DFT results

According to r2SCAN, the neutral point defect V_N in LuMnN [P4/nmm, #129] (N-rich limit) has a defect formation enthalpy ΔHf of 4.2 eV. At the r2SCAN level, the neutral point defect Zr_Pd in Zr₂Nb₂Pd [I4/mmm, #139] (25-atom cell, μi = μi(pure element)) shows a defect formation enthalpy ΔHf of 2.6 eV. At the r2SCAN level, the neutral point defect V_Al in NbCuAl₂ [P4/mmm, #123] (32-atom cell, μi = μi(pure element)) shows a defect formation enthalpy ΔHf of 2.8 eV. According to r2SCAN, the neutral point defect W_Te (site 1 of 3) in W₂SeTe₃ [P3̄m1, #164] (48-atom cell, μi = μi(pure element)) (remark: doubtful: it includes the strain energy of another functional's geometry) has a defect formation enthalpy ΔHf of 4.7 eV. At the PBEsol level, the neutral point defect V_Si (site 1 of 5) in Si₅Ge₃Sn₂ [Cm, #8] (30-atom cell, μi = μi(pure element)) shows a defect formation enthalpy ΔHf of 2.2 eV. At the HSE06 level, the neutral point defect Oᵢ in Ti₆NO₂ [P3̄1m, #162] (27-atom cell, μi = μi(pure element)) (remark: doubtful: it includes the strain energy of another functional's geometry) shows a defect formation enthalpy ΔHf of -4.7 eV. According to r2SCAN, the neutral point defect Bi_Sr (3-fold site) in Sr₈PtBi₅ [I4̄, #82] (28-atom cell, μi = μi(pure element)) has a defect formation enthalpy ΔHf of 1.8 eV. According to r2SCAN, the neutral point defect V_C (site 1 of 2) in GeSi₁₁C₂ [Cm, #8] (28-atom cell, μi = μi(pure element)) (remark: doubtful: a label or description may not fit the structure that was computed) has a defect formation enthalpy ΔHf of 1.1 eV. At the SevenNet-0 (machine-learned potential) level, the neutral point defect V_Ta in Ta₂NbMoSe₈ [Imm2, #44] (24-atom cell, μi = μi(pure element)) (remark: doubtful: it includes the strain energy of another functional's geometry) shows a defect formation enthalpy ΔHf of 2.9 eV. At the PBEsol level, the neutral point defect Hg_Zn (site 2 of 2) in Cd₂HgZn₂S₅ [Cm, #8] (30-atom cell, μi = μi(pure element)) shows a defect formation enthalpy ΔHf of 1.3 eV. According to r2SCAN, the neutral point defect V_Pd in LaPd₂Ga [Pnma, #62] (Pd-rich limit) has a defect formation enthalpy ΔHf of 1.7 eV. At the PBEsol level, a neutral Ru vacancy (site 2 of 3) in Sc4Ru3Pd [P4/mmm] (32-atom cell, from the pure elements) shows a defect formation enthalpy ΔHf of 1.0 eV.